Calculated properties

V2CrGaO6 (space group R3), vanadium-site manganese (site 1 of 2), site fraction 1/8 by DFT-r2SCAN → net spin magnetic moment per cell 6 μB, largest local spin magnetic moment μ_spin 3.933 μB
Na2UBr6 (space group P-3m1) by r²SCAN+U → modulus of rigidity (G) 7.6 GPa, Young's modulus 19.5 GPa, ν 0.28, ρ_calc 4.26 g cm⁻³, bulk modulus of elasticity 15.0 GPa, universal anisotropic index 0.17